| crystal | space group | method | remark | result |
|---|---|---|---|---|
| lithium osmate (LiOsO3) | No. 167 | GGA-PBE | - | unit-cell volume (hexagonal axes, Z = 6) 302.8 Å³ |
| vanadium(II) oxide (VO) | No. 194 | HSE | - | unit cell volume (Z = 2) 39.32 Å³ |
| O6Sc2W | No. 136 | r²SCAN | - | cell volume V (18 atoms) 211.0 Å³ |
| Ta3Si5 | Pmmm | PET-OMat-S (machine-learned potential) | - | cell volume 123.7 Å³; number of atoms in the cell 8 |
| H2NiO3Sr3 | No. 123 | r²SCAN | - | unit cell volume (9 atoms) 118.6 Å³ |
| Fe2MnNZn | No. 123 | r²SCAN | - | cell volume V (5 atoms) 57.10 Å³; volume per atom 11.42 Å³ |
| Al2Nb2Ti3 | No. 166 | r²SCAN | - | conventional cell volume (hexagonal axes) 356.0 Å³; number of formula units Z 3; volume per atom 16.95 Å³ |
| Sc3Si4Bi3 | Pmm2 | r²SCAN+rVV10 | - | unit-cell volume 1766 Å³; number of atoms in the cell 80 |
| In5Al2PAs6 | Imm2 | PET-OMat-S+D3(BJ) (machine-learned potential) | - | unit cell volume 737.8 Å³; number of atoms in the cell 28 |
| Sr4BiTe2Br | I4/mmm | r²SCAN+D3(BJ)-ATM | - | cell volume 590.1 Å³; number of formula units Z 2 |
| AsRb3S11Ta2 | No. 9 | revPBE | it relaxed far from the starting structure | unit cell volume 2249 Å³; number of formula units Z 4 |
| Ba2FHI2 | No. 115 | GGA-PBEsol | - | unit-cell volume (Z = 1) 165.1 Å³ |
| HfLaPt2Sc | No. 22 | HSE | - | cell volume V 458.7 Å³; number of formula units Z 4 |
| Co4Pt5Cu | P4/mmm | PET-OMat-S (machine-learned potential) | - | volume of the unit cell 135.4 Å³; number of atoms in the cell 10 |
| KLaS2 | R-3m | PET-OMAD-S (machine-learned potential) | - | unit cell volume (hexagonal axes, 12 atoms) 339.2 Å³; volume per atom 28.26 Å³ |
| CuGe3Li2Y3 | No. 38 | r²SCAN | - | unit cell volume (18 atoms) 355.7 Å³ |
| Cd6O8Ti | No. 225 | SevenNet-0 (machine-learned potential) | - | unit cell volume (60 atoms) 839.0 Å³ |
| Ag2CdSe2SnTe2 | No. 39 | r²SCAN | - | volume of the conventional unit cell 994.1 Å³; number of atoms in the cell 32 |
| CrSe4Zr | No. 10 | rev-vdW-DF2 | - | volume of the conventional unit cell (Z = 1) 133.6 Å³ |
| TaNi | P4/nmm | EAM (force field) | - | unit cell volume 56.73 Å³; number of atoms in the cell 4 |
| Hf9Zr4Fe23 | C2/m | r²SCAN | - | conventional cell volume 1076 Å³; number of atoms in the cell 72 |
| NaNbO2 | P63/mmc | r²SCAN | - | conventional cell volume (Z = 2) 87.12 Å³; volume per atom 10.89 Å³ |
| AlAsGa3Sb3 | No. 8 | r²SCAN | - | cell volume V 438.0 Å³; number of atoms in the cell 16; volume per atom 27.37 Å³ |
| AuFr3Rb2Sb2 | No. 166 | r²SCAN+rVV10 | - | unit-cell volume (hexagonal axes, 24 atoms) 1035 Å³; volume per atom 43.13 Å³ |
| Be2GaGe2N5 | No. 20 | r²SCAN | - | unit cell volume (Z = 4) 385.2 Å³ |
| Cu4Co2SiGeO10 | Cm | r²SCAN | - | conventional cell volume 413.3 Å³; number of formula units Z 2 |
| Ba2AgAuTe2F2 | P-4m2 | SevenNet-l3i5 (machine-learned potential) | - | cell volume (8 atoms) 205.3 Å³ |
| NiAuIn2 | P-3m1 | r²SCAN | - | cell volume V (4 atoms) 78.59 Å³ |
| lithium hydrogen sulfide (LiSH) | No. 54 | r²SCAN+rVV10 | - | conventional cell volume (24 atoms) 369.6 Å³; volume per atom 15.40 Å³ |
| Cl6CsLiSn | No. 149 | r²SCAN+D3(BJ) | - | unit cell volume 283.2 Å³; number of atoms in the cell 9; volume per atom 31.47 Å³ |
| Pd3Si4Zr2 | No. 64 | r²SCAN | - | cell volume V (36 atoms) 558.7 Å³ |
| AgAl2CuO4 | No. 82 | vdW-DF2 | - | unit cell volume (Z = 2) 206.0 Å³ |